Simulation summary

DFT (PBEsol) gives Cd2Be2S3Se (space group Amm2) (at 10 GPa) a lowest optical phonon frequency at Γ (imaginary shown as negative) of 34.50 cm⁻¹, an average high-frequency dielectric constant of 6.452 and a mean long-wavelength refractive index of 2.540.
hybrid DFT (HSE06) predicts that ScCo2Pb (space group Fm-3m) (remark: doubtful) has a lowest optical phonon frequency at Γ (imaginary shown as negative) of 140.9 cm⁻¹.
PET-OMat-S (machine-learned potential) gives PdCu2 (space group #12) a lowest optical phonon frequency at Γ (imaginary shown as negative) of 105.7 cm⁻¹.
DFT (r2SCAN) gives VNbMoP3 (space group #146) (biaxially strained by -1.6% in the (0001) plane) a lowest optical phonon frequency at Γ (imaginary shown as negative) of 209.5 cm⁻¹.
DFT (r2SCAN) gives Gd3CuO6 (space group P-1) a lowest optical phonon frequency at Γ (imaginary shown as negative) of 73.04 cm⁻¹.
PET-MAD-S 1.6 (machine-learned potential) predicts that In3AlP4 (space group #160) has a lowest optical phonon frequency at Γ (imaginary shown as negative) of 46.15 cm⁻¹.
DFT (r2SCAN) predicts that Hf2S (space group #194) (biaxially strained by -2.4% in the (10-10) plane) has a lowest optical phonon frequency at Γ (imaginary shown as negative) of 81.84 cm⁻¹.
HISS gives Zr2N (space group #166) a lowest optical phonon frequency at Γ (imaginary shown as negative) of 166.9 cm⁻¹.
PET-OMAD-S (machine-learned potential) gives In3NSb2 (space group #119) a lowest optical phonon frequency at Γ (imaginary shown as negative) of 23.59 cm⁻¹.
SevenNet-l3i5 (machine-learned potential) predicts that IrRhZnAl (space group #216) (biaxially strained by -0.8% in the (110) plane) has a lowest optical phonon frequency at Γ (imaginary shown as negative) of 151.9 cm⁻¹.
PET-OMat-S (machine-learned potential) predicts that Sr2MnSnO6 (space group #87) (under biaxial strain of +2.4% in the (001) plane, other dimensions fixed) has a lowest optical phonon frequency at Γ (imaginary shown as negative) of -82.27 cm⁻¹.
vdW-DF2 gives Cs2AuI (space group R-3m) a lowest optical phonon frequency at Γ (imaginary shown as negative) of 41.79 cm⁻¹.